DFT results

Crystal & Symmetry & Theory & Remark & Result \\
\hline
ReMo$_3$Se$_8$ & Pmm2, #25 & optB88-vdW & - & volume of the conventional unit cell (12 atoms) 255.8 Å³ \\
Pb3Sn2S2Se3 & R3m & DFT (PBEsol) & - & unit cell volume (hexagonal axes, 30 atoms) 793.6 Å³ \\
Hf$_2$CN$_4$ & P$\bar{3}$m1, #164 & r2SCAN meta-GGA & - & unit cell volume 86.03 Å³; number of formula units Z 1; volume per atom 12.29 Å³ \\
Cl2O7 & C2/c & r2SCAN+D4 & - & volume of the unit cell (Z = 4) 504.0 Å³ \\
Mo$_4$W$_3$ & C2/m, #12 & EAM (force field) & - & unit cell volume (14 atoms) 221.6 Å³ \\
Sr2MgCu & P4mm & r2SCAN meta-GGA & - & unit cell volume (4 atoms) 126.7 Å³ \\
AlZn$_2$Y$_4$Mg & R$\bar{3}$m, #166 & r2SCAN meta-GGA & - & volume of the unit cell (hexagonal axes) 579.0 Å³; number of atoms in the cell 24 \\
Ni$_2$Co & P$\bar{3}$m1, #164 & DFT (PBEsol) & - & unit-cell volume 31.12 Å³; number of formula units Z 1 \\
AmCa$_2$Na$_3$O$_6$ & C2/m, #12 & r2SCAN meta-GGA & - & volume of the unit cell 326.4 Å³; number of atoms in the cell 24 \\
ReCu$_2$Cl$_6$ & P2$_1$/c, #14 & r2SCAN+rVV10 & - & cell volume V (18 atoms) 383.6 Å³ \\
ZrYSb & I4/mmm, #139 & GAM & - & unit cell volume (12 atoms) 305.3 Å³ \\
CoIr$_2$Ta & Ama2, #40 & HSE06 hybrid DFT & - & unit cell volume (Z = 4) 220.6 Å³ \\
Tl & P63/mmc & DFT-LDA & - & unit cell volume (2 atoms) 55.71 Å³ \\
Y$_3$CaO$_2$N$_2$ & P4/mmm, #123 & r2SCAN meta-GGA & - & cell volume V (8 atoms) 113.4 Å³ \\
Al$_3$Ni$_2$Cr & P4/mmm, #123 & r2SCAN meta-GGA & not the ground state & volume of the unit cell 74.92 Å³; number of formula units Z 1; volume per atom 12.49 Å³ \\
Hf$_2$Te$_3$ & R$\bar{3}$, #148 & r2SCAN+rVV10 & - & unit cell volume (hexagonal axes) 826.8 Å³; number of atoms in the cell 30 \\
ZnCuPdSr & R3m, #160 & HSEsol & - & conventional cell volume (hexagonal axes, Z = 3) 254.1 Å³ \\
Pd$_2$PbO$_3$ & Cmmm, #65 & DFT-LDA & - & unit cell volume (Z = 2) 169.1 Å³ \\
wurtzite gallium(III) arsenide & P6$_3$mc, #186 & LAK & - & unit cell volume (Z = 2) 95.46 Å³; volume per atom 23.86 Å³ \\
IrLi$_2$AgH$_6$ & P$\bar{3}$m1, #164 & DFT (PBEsol) & - & volume of the conventional unit cell (10 atoms) 103.4 Å³; volume per atom 10.34 Å³ \\
Cd$_4$BeSe$_2$Te$_3$ & Cm, #8 & HSE06 hybrid DFT & - & unit cell volume (Z = 2) 595.6 Å³ \\
Ta3Ge2C2 & R-3m & r2SCAN meta-GGA & - & volume of the unit cell (hexagonal axes, Z = 3) 288.8 Å³ \\
Zr$_2$ScKO$_6$ & Amm2, #38 & DFT (PBEsol) & - & volume of the unit cell (20 atoms) 279.0 Å³ \\
Ca$_2$Sr$_2$Rb$_3$CsAs$_4$ & Fmm2, #42 & optB88-vdW & - & cell volume V 1828 Å³; number of formula units Z 4 \\
BiInY & I4/mmm, #139 & r2SCAN+rVV10 & - & unit cell volume (12 atoms) 337.2 Å³ \\
InPt$_2$Ti$_2$Sb & I$\bar{4}$2d, #122 & B1WC & - & conventional cell volume 461.7 Å³; number of formula units Z 4 \\
wurtzite indium(III) antimonide & - & r2SCAN+D4+SOC & - & volume of the conventional unit cell 139.3 Å³; number of atoms in the cell 4; volume per atom 34.83 Å³ \\
InLi$_2$Pt & P4/mmm, #123 & DFT (PBEsol) & - & unit cell volume (4 atoms) 62.26 Å³ \\
ZnMgLi$_2$N$_2$ & R3m, #160 & r2SCAN meta-GGA & - & volume of the unit cell (hexagonal axes, 18 atoms) 177.7 Å³ \\
AlSrLi$_3$Te$_4$ & P$\bar{4}$3m, #215 & r2SCAN meta-GGA & - & unit cell volume (9 atoms) 300.7 Å³ \\
Ni$_3$Fe$_3$LiP$_4$ & P$\bar{6}$m2, #187 & r2SCAN meta-GGA & - & conventional cell volume (Z = 1) 130.3 Å³; volume per atom 11.85 Å³ \\
PbCO3 & R32 & rev-vdW-DF2 & - & volume of the conventional unit cell (hexagonal axes) 225.8 Å³; number of formula units Z 3 \\